Simulation summary

We ran r2SCAN on CaNbRu (space group P4/nmm, No. 129) and found that its field gradient Vzz (Ca) is -0.35 ×10²¹ V/m², its field gradient's asymmetry (Ca) is 0.00, its quadrupole coupling size (Ca) is 0.344 MHz, its highest NQR line (Ca) is 0.074 MHz, its field gradient Vzz (Nb) is 7.47 ×10²¹ V/m² and its field gradient's asymmetry (Nb) is 0.00.
We ran r2SCAN on Mn3Se2S2 (space group P-1, No. 2) and found that its field gradient Vzz (Se) is -11.1 ×10²¹ V/m², its field gradient's asymmetry (Se) is 0.68, its field gradient Vzz (S) is -2.27 ×10²¹ V/m², its field gradient's asymmetry (S) is 0.70, its quadrupole coupling size (S) is 3.82 MHz and its highest NQR line (S) is 2.06 MHz.
We ran r²SCAN+rVV10 on Ba8P4OF2 (space group I4/mmm, No. 139) and found that its field gradient Vzz (O) is 6.24 ×10²¹ V/m², its field gradient's asymmetry (O) is 0.00, its quadrupole coupling size (O) is 3.86 MHz, its highest NQR line (O) is 1.16 MHz, its field gradient Vzz (F) is -2.30 ×10²¹ V/m² and its field gradient's asymmetry (F) is 0.00.
We ran r²SCAN+U on LaScNpO6 (space group P-31c, No. 163) and found that its field gradient Vzz (La) is -1.38 ×10²¹ V/m², its field gradient's asymmetry (La) is 0.00, its quadrupole coupling size (La) is 6.85 MHz, its highest NQR line (La) is 1.47 MHz, its field gradient Vzz (Sc) is 1.88 ×10²¹ V/m² and its field gradient's asymmetry (Sc) is 0.00.
We ran r²SCAN+rVV10 on YSb3 (space group Pmm2, No. 25) and found that its field gradient Vzz (Y) is 1.40 ×10²¹ V/m² and its field gradient's asymmetry (Y) is 0.68.
We ran r²SCAN+rVV10 on Rb2GeCl4F2 (space group C2/m) and found that its field gradient Vzz (Rb) is 1.80 ×10²¹ V/m², its field gradient's asymmetry (Rb) is 0.42, its quadrupole coupling size (Rb) is 5.82 MHz, its highest NQR line (Rb) is 3.00 MHz, its field gradient Vzz (Ge) is -4.87 ×10²¹ V/m² and its field gradient's asymmetry (Ge) is 0.03.
When BaBi2SnS6 (space group R3) is calculated with r²SCAN+rVV10, the field gradient Vzz (Ba) is 8.60 ×10²¹ V/m², the field gradient's asymmetry (Ba) is 0.00, the quadrupole coupling size (Ba) is 49.1 MHz, the highest NQR line (Ba) is 24.5 MHz, the field gradient Vzz (Sn) is -0.72 ×10²¹ V/m² and the field gradient's asymmetry (Sn) is 0.00.
We ran r2SCAN on PdGaSn (space group Pnma, No. 62) and found that its field gradient Vzz (Pd) is 2.22 ×10²¹ V/m², its field gradient's asymmetry (Pd) is 0.72, its quadrupole coupling size (Pd) is 35.5 MHz, its highest NQR line (Pd) is 9.84 MHz, its field gradient Vzz (Ga) is 8.50 ×10²¹ V/m² and its field gradient's asymmetry (Ga) is 0.69.
We ran r2SCAN on RbNbO(AsO4)Cl (space group P4/nmm, No. 129) and found that its field gradient Vzz (Rb) is -0.021 ×10²¹ V/m², its field gradient's asymmetry (Rb) is 0.00, its quadrupole coupling size (Rb) is 0.066 MHz, its highest NQR line (Rb) is 0.033 MHz, its field gradient Vzz (Nb) is -3.92 ×10²¹ V/m² and its field gradient's asymmetry (Nb) is 0.00.
When InGaTeO6 (space group P-31c, No. 163) is calculated with r2SCAN, the field gradient Vzz (In) is -1.04 ×10²¹ V/m², the field gradient's asymmetry (In) is 0.00, the quadrupole coupling size (In) is 19.3 MHz, the highest NQR line (In) is 3.22 MHz, the field gradient Vzz (Ga) is 2.20 ×10²¹ V/m² and the field gradient's asymmetry (Ga) is 0.00.
We ran r2SCAN on Ca2Hf3S8 (space group C2/m, No. 12) and found that its field gradient Vzz (Ca) is -1.93 ×10²¹ V/m², its field gradient's asymmetry (Ca) is 0.51, its quadrupole coupling size (Ca) is 1.90 MHz and its highest NQR line (Ca) is 0.397 MHz.
When Ca3Mg2Ga4 (space group C2/m, No. 12) is calculated with r2SCAN, the field gradient Vzz (Mg) is -1.02 ×10²¹ V/m², the field gradient's asymmetry (Mg) is 0.38, the quadrupole coupling size (Mg) is 4.90 MHz and the highest NQR line (Mg) is 1.43 MHz.
When CaYZnIn (space group P4mm) is calculated with r2SCAN, the field gradient Vzz (Ca) is -0.47 ×10²¹ V/m², the field gradient's asymmetry (Ca) is 0.00, the quadrupole coupling size (Ca) is 0.462 MHz, the highest NQR line (Ca) is 0.099 MHz and the field gradient Vzz (Zn) is 3.06 ×10²¹ V/m².
We ran r2SCAN on BaIr2GaGe (space group P4/nmm, No. 129) and found that its field gradient Vzz (Ba) is -2.14 ×10²¹ V/m², its field gradient's asymmetry (Ba) is 0.00, its quadrupole coupling size (Ba) is 12.2 MHz, its highest NQR line (Ba) is 6.10 MHz, its field gradient Vzz (Ga) is 0.05 ×10²¹ V/m² and its field gradient's asymmetry (Ga) is 0.00.
When Li3Gd(BO3)2 (space group P21/c, No. 14) is calculated with r2SCAN, the field gradient Vzz (Gd) is -12.6 ×10²¹ V/m², the field gradient's asymmetry (Gd) is 0.65, the quadrupole coupling size (Gd) is 386 MHz and the highest NQR line (Gd) is 206 MHz.
When Ca3CuAl3Sn2 (space group P-62m, No. 189) is calculated with r2SCAN, the field gradient Vzz (Ca) is -0.96 ×10²¹ V/m², the field gradient's asymmetry (Ca) is 0.52, the quadrupole coupling size (Ca) is 0.947 MHz, the highest NQR line (Ca) is 0.197 MHz, the field gradient Vzz (Cu) is 1.01 ×10²¹ V/m² and the field gradient's asymmetry (Cu) is 0.00.
When Mg3Pt3Ga2 (space group P63/mcm, No. 193) is calculated with r2SCAN, the field gradient Vzz (Mg) is -1.09 ×10²¹ V/m², the field gradient's asymmetry (Mg) is 0.43, the quadrupole coupling size (Mg) is 5.25 MHz and the highest NQR line (Mg) is 1.52 MHz.
We ran r2SCAN on Ni6Pt5Ga (space group Immm, No. 71) and found that its field gradient Vzz (Ga) is 5.17 ×10²¹ V/m², its field gradient's asymmetry (Ga) is 0.14, its quadrupole coupling size (Ga) is 21.4 MHz and its highest NQR line (Ga) is 10.7 MHz.
When MnPt6Ga (space group P4/mmm, No. 123) is calculated with r2SCAN, the field gradient Vzz (Mn) is -0.10 ×10²¹ V/m², the field gradient's asymmetry (Mn) is 0.00, the quadrupole coupling size (Mn) is 0.836 MHz, the highest NQR line (Mn) is 0.251 MHz, the field gradient Vzz (Ga) is -0.26 ×10²¹ V/m² and the field gradient's asymmetry (Ga) is 0.00.
When PuIrSn (space group P-62m, No. 189) is calculated with r2SCAN, the field gradient Vzz (Sn) is -7.05 ×10²¹ V/m² and the field gradient's asymmetry (Sn) is 0.84.
We ran r²SCAN+rVV10 on CuAuTe4 (space group P2/c, No. 13) and found that its field gradient Vzz (Cu) is -1.08 ×10²¹ V/m², its field gradient's asymmetry (Cu) is 0.73, its quadrupole coupling size (Cu) is 5.76 MHz and its highest NQR line (Cu) is 3.12 MHz.
When Mg2FePd9 (space group P4/mmm, No. 123) is calculated with r2SCAN, the field gradient Vzz (Mg) is 0.10 ×10²¹ V/m², the field gradient's asymmetry (Mg) is 0.00, the quadrupole coupling size (Mg) is 0.473 MHz, the highest NQR line (Mg) is 0.142 MHz, the field gradient Vzz (Fe) is -0.76 ×10²¹ V/m² and the field gradient's asymmetry (Fe) is 0.00.
When Na3Ba2PaTe6 (space group C2/m, No. 12) is calculated with r²SCAN+rVV10, the field gradient Vzz (Ba) is 3.21 ×10²¹ V/m², the field gradient's asymmetry (Ba) is 0.26, the quadrupole coupling size (Ba) is 18.3 MHz, the highest NQR line (Ba) is 9.27 MHz, the field gradient Vzz (Pa) is -5.84 ×10²¹ V/m² and the field gradient's asymmetry (Pa) is 0.48.
We ran r2SCAN on NaLi2VS4 (space group I-42m, No. 121) and found that its field gradient Vzz (Na) is 0.84 ×10²¹ V/m², its field gradient's asymmetry (Na) is 0.00, its quadrupole coupling size (Na) is 2.12 MHz, its highest NQR line (Na) is 1.06 MHz, its field gradient Vzz (Li) is 0.064 ×10²¹ V/m² and its field gradient's asymmetry (Li) is 0.00.
We ran r2SCAN on CaRuO4 (space group P-1, No. 2) and found that its field gradient Vzz (Ca) is 1.73 ×10²¹ V/m², its field gradient's asymmetry (Ca) is 0.81, its quadrupole coupling size (Ca) is 1.71 MHz, its highest NQR line (Ca) is 0.340 MHz, its field gradient Vzz (Ru) is 9.86 ×10²¹ V/m² and its field gradient's asymmetry (Ru) is 0.84.
We ran r2SCAN on WPd12Al3 (space group P4/mmm, No. 123) and found that its field gradient Vzz (W) is 4.13 ×10²¹ V/m² and its field gradient's asymmetry (W) is 0.00.
When CaRu2Zn2B (space group P4/mmm, No. 123) is calculated with r2SCAN, the field gradient Vzz (B) is 1.89 ×10²¹ V/m², the field gradient's asymmetry (B) is 0.00, the quadrupole coupling size (B) is 1.85 MHz and the highest NQR line (B) is 0.926 MHz.
We ran r2SCAN on CaNiGa3 (space group Cmcm, No. 63) and found that its field gradient Vzz (Ca) is -0.88 ×10²¹ V/m², its field gradient's asymmetry (Ca) is 0.11, its quadrupole coupling size (Ca) is 0.864 MHz, its highest NQR line (Ca) is 0.185 MHz, its field gradient Vzz (Ni) is -1.67 ×10²¹ V/m² and its field gradient's asymmetry (Ni) is 0.62.
We ran r2SCAN on CuCrHfSe4 (space group Imma, No. 74) and found that its field gradient Vzz (Cu) is -1.91 ×10²¹ V/m², its field gradient's asymmetry (Cu) is 0.85, its quadrupole coupling size (Cu) is 10.2 MHz, its highest NQR line (Cu) is 5.66 MHz, its field gradient Vzz (Cr) is -1.04 ×10²¹ V/m² and its field gradient's asymmetry (Cr) is 0.76.
When NiCo2MnTe6 (space group R3) is calculated with r2SCAN, the field gradient Vzz (Ni) is -0.33 ×10²¹ V/m², the field gradient's asymmetry (Ni) is 0.00, the quadrupole coupling size (Ni) is 1.28 MHz, the highest NQR line (Ni) is 0.639 MHz, the field gradient Vzz (Mn) is 0.69 ×10²¹ V/m² and the field gradient's asymmetry (Mn) is 0.00.
We ran r2SCAN on SrPtSn2Ge (space group I4mm, No. 107) and found that its field gradient Vzz (Sr) is 1.97 ×10²¹ V/m², its field gradient's asymmetry (Sr) is 0.00, its quadrupole coupling size (Sr) is 14.5 MHz, its highest NQR line (Sr) is 2.42 MHz, its field gradient Vzz (Sn) is 21.2 ×10²¹ V/m² and its field gradient's asymmetry (Sn) is 0.19.
When Nb2Cu (space group P4/nmm, No. 129) is calculated with r2SCAN, the field gradient Vzz (Cu) is 1.20 ×10²¹ V/m², the field gradient's asymmetry (Cu) is 0.00, the quadrupole coupling size (Cu) is 6.38 MHz and the highest NQR line (Cu) is 3.19 MHz.